Calculated properties

## Cu₂GeS₂Te (Imm2), uniaxial [010] strain of -2%
SevenNet-l3i5 (machine-learned potential) results
strain energy per atom: 1.742 meV per atom
uniaxial stress σ (positive in tension): -1.302 GPa

## Mg2Al2S3Te2 (P-3m1), -0.8% biaxial strain in the (0001) plane
rVV10 results
strain energy per atom: 1.084 meV per atom
⟨σ∥⟩ (tension positive): -0.894 GPa

## SrB₂PtO₆ (R3̄), +2% isotropic strain within the (112̄0) plane
PBEsol results
strain energy per atom: 5.416 meV per atom
⟨σ∥⟩ (tension positive): 3.753 GPa

## Mg₄ZnS₃Se₂ (R3m), -0.5% isotropic strain within the (0001) plane
optPBE-vdW results
strain energy per atom: 0.448 meV per atom
⟨σ∥⟩ (tension positive): -0.526 GPa

## Mg₂SeTe (R3m), -1.2% isotropic strain within the (0001) plane
PET-OMat-S (machine-learned potential) results
strain energy per atom: 1.933 meV per atom
⟨σ∥⟩ (tension positive): -0.826 GPa

## In3GaSe3S (Cm), +0.5% uniaxial strain along [001]
LDA results
strain energy per atom: 0.140 meV per atom
uniaxial stress σ (positive in tension): 0.340 GPa

## PbO₂ (I4/m), uniaxial [110] strain of -4.5%
r²SCAN results
strain energy per atom: 4.016 meV per atom
uniaxial stress σ (positive in tension): -1.545 GPa

## BaPbSn2O6 (Amm2), -1% biaxial strain in the (001) plane
r²SCAN results
strain energy per atom: 2.547 meV per atom
⟨σ∥⟩ (tension positive): -2.617 GPa

## BeZnSe₂ (P3m1), -4.5% strain along [0001], no Poisson relaxation
OFR2 results
strain energy per atom: 20.81 meV per atom
uniaxial stress σ (positive in tension): -7.717 GPa

## Hf₂CAs (P6₃/mmc), -2% isotropic strain within the (0001) plane
PET-MAD-S 1.6 (machine-learned potential) results
strain energy per atom: 12.29 meV per atom
⟨σ∥⟩ (tension positive): -6.465 GPa

## Sr₃Ge₂O₇ (I4/mmm), uniaxial [110] strain of -3%
rigid-ion Morse (force field) results
strain energy per atom: 9.158 meV per atom
uniaxial stress σ (positive in tension): -8.172 GPa

## Ga3AlPAs3 (Pmm2), -1.5% uniaxial strain along [100]
GFN1-xTB (tight binding) results
strain energy per atom: 1.297 meV per atom
uniaxial stress σ (positive in tension): -1.210 GPa